Simulation summary

Task: estimate the HSE06 result for gadolinium dioxymonocyanamide (#164).
Answer: theoretical minimum direct energy gap 5.11 eV

Q: What does HSEsol give for Sc2Ti2O7 (C2/m)?
A: The theoretical minimum direct energy gap is 5.65 eV, the density is 3.52 g cm⁻³ and the E$_{compound}$ − E$_{competing}$ phases is 17 meV/atom.

Task: estimate the HSE06 result for Rb3KTl2H6 (P-3m1).
Answer: theoretical minimum direct energy gap 2.85 eV, theoretical electronic band gap E$_g$ with SOC included 2.32 eV and theoretical direct gap E$_g$,dir with spin-orbit coupling included 2.62 eV

Q: What does r2SCAN+U give for La$_4$Mn$_5$O$_{22}$Si$_4$ (#12)?
A: The theoretical minimum direct energy gap is 1.38 eV.

Task: estimate the HSE06 result for CeNp$_2$Rb$_3$S$_6$ (#12).
Answer: theoretical minimum direct energy gap 1.82 eV

Task: estimate the HSE06 result for CsMnN$_3$O$_6$ (#146).
Answer: theoretical minimum direct energy gap 4.13 eV

Q: What does r2SCAN+rVV10 give for AgAuBr$_2$ (#12)?
A: The theoretical minimum direct energy gap is 2.32 eV and the theoretical electronic band gap E$_g$ with SOC included is 1.97 eV.

Q: What does HSE06 give for CaBeB2O5 (P21/c)?
A: The theoretical minimum direct energy gap is 7.69 eV and the theoretical electronic band gap E$_g$ with SOC included is 7.61 eV.

Q: What does HSE06 give for C$_5$H$_6$BiCl$_4$N (#9)?
A: The theoretical minimum direct energy gap is 4.02 eV, the theoretical electronic band gap E$_g$ with SOC included is 3.56 eV and the theoretical direct gap E$_g$,dir with spin-orbit coupling included is 3.56 eV.

Q: What does HSE06 give for In$_2$MoO$_6$ (#136)?
A: The theoretical minimum direct energy gap is 2.40 eV and the density is 6.37 g cm⁻³.

Task: estimate the HSE06 result for EuOBr (P4/nmm).
Answer: theoretical minimum direct energy gap 2.32 eV

Task: estimate the HSE06 result for LaMnSbO6 (P312).
Answer: theoretical minimum direct energy gap 4.35 eV and theoretical electronic band gap E$_g$ with SOC included 4.26 eV

Task: estimate the r2SCAN result for Mn$_3$Rh$_2$Se$_8$ (#12).
Answer: theoretical minimum direct energy gap 0.34 eV

Task: estimate the GW (G0W0 from r2SCAN) result for Ba$_4$O$_{12}$Ti$_3$Zr (#166).
Answer: theoretical minimum direct energy gap 4.03 eV, QP weight at the VBM 0.74, QP renormalization factor Z$_{CBM}$ 0.77, theoretical electronic band gap E$_g$ with SOC included 4.03 eV and theoretical direct gap E$_g$,dir with spin-orbit coupling included 4.03 eV

Task: estimate the r2SCAN+rVV10 result for AsBiSb$_2$Sr$_6$ (#14).
Answer: theoretical minimum direct energy gap 1.03 eV and theoretical electronic band gap E$_g$ with SOC included 0.83 eV

Task: estimate the HSE06 result for GeMg$_2$Te$_4$ (#121).
Answer: theoretical minimum direct energy gap 2.14 eV